Calculated properties

Q: What does r²SCAN + spin-orbit coupling give for Ti4Ta2In (space group C2/m, monoclinic)?
A: The magnetocrystalline anisotropy K is 1.65 MJ/m³, the MCA energy is 0.33 meV per magnetic atom, the anisotropy field is 9.4 T, the hardness parameter κ is 3.26, the upper limit of the energy product is 39 kJ/m³ and the spin magnetization μ₀M is 0.44 T.

Q: What does r²SCAN + spin-orbit coupling give for NaLi2CrF6 (space group R3, rhombohedral)?
A: The magnetocrystalline anisotropy K is 0.0024 MJ/m³, the MCA energy is 0.0016 meV per magnetic atom and the spin magnetization μ₀M is 0.32 T.

Task: estimate the r²SCAN + spin-orbit coupling result for MnIrPtAl (space group I-4m2, tetragonal).
Answer: magnetocrystalline anisotropy K 7.18 MJ/m³ and MCA energy 2.5 meV per magnetic atom

Q: What does r²SCAN + spin-orbit coupling give for Ti2MnSi2 (space group P4/mbm, tetragonal)?
A: The magnetocrystalline anisotropy K is 0.35 MJ/m³, the MCA energy is 0.16 meV per magnetic atom, the anisotropy field is 2.5 T, the hardness parameter κ is 1.90, the upper limit of the energy product is 24 kJ/m³ and the spin magnetization μ₀M is 0.35 T.

Q: What does r²SCAN + spin-orbit coupling give for MnPt5Zn4 (space group P4/mmm)?
A: The magnetocrystalline anisotropy K is -0.63 MJ/m³ and the MCA energy is -0.56 meV per magnetic atom.

Q: What does r²SCAN + spin-orbit coupling give for Mn6Sn2CN (space group P4/mmm, tetragonal)?
A: The magnetocrystalline anisotropy K is 0.41 MJ/m³ and the MCA energy is 0.059 meV per magnetic atom.